[DD-RSH-CAM] ordered In0.25Ga0.75N (P3m1), Mg_{In} (remark: further charges may be stable): (−/0) CTL above the VBM = 0.60 eV, (−/0) CTL below the CBM = 1.48 eV
[hybrid DFT (HSE06)] α-alumina, (Y_{Al} + N_{O}) complex (remark: the host may rearrange around N_O–Y_Al(+3)): (+/3+) CTL above the VBM = 1.11 eV, (+/3+) CTL below the CBM = 7.00 eV
[hybrid DFT (HSE06)] La2MgNiO6 (R-3), N on O's site: (+/2+) CTL above the VBM = 1.27 eV, (+/2+) CTL below the CBM = 1.40 eV, (0/+) CTL above the VBM = 1.61 eV, (0/+) CTL below the CBM = 1.07 eV, (−/0) CTL above the VBM = 1.92 eV, (−/0) CTL below the CBM = 0.76 eV
[hybrid DFT (HSE06)] monoclinic hafnium oxide (P21/c), (Li_{i} + La_{Hf}) complex (remark: some electrons of La_Hf–Li_i(-1) may be the host's own; some electrons of La_Hf–Li_i(-2) may be the host's own): (2−/−) CTL above the VBM = 5.60 eV, (2−/−) CTL below the CBM = 0.09 eV
[r²SCAN with HSE06 band edges] chalcopyrite cadmium silicon arsenide, Si_{As}: (−/0) CTL above the VBM = 0.37 eV, (−/0) CTL below the CBM = 1.06 eV
[DD-RSH-CAM] ordered SiSe0.5S1.5 (Cm), V_{Se}: (−/0) CTL above the VBM = 3.94 eV, (−/0) CTL below the CBM = 0.52 eV
[hybrid DFT (HSE06)] ordered Hf0.5Zr0.5O2 (Pc), (Ti_{Hf} + Ga_{Hf}) complex, an ordered alloy (remark: the host may rearrange around Ga_Hf–Ti_Hf(+1)): (0/+) CTL above the VBM = 0.62 eV, (0/+) CTL below the CBM = 4.96 eV
[DD-RSH-CAM] ordered Ga0.25Al1.75O3 (R-3), H_{i} (remark: further charges may be stable): (−/+) CTL above the VBM = 6.60 eV, (−/+) CTL below the CBM = 2.78 eV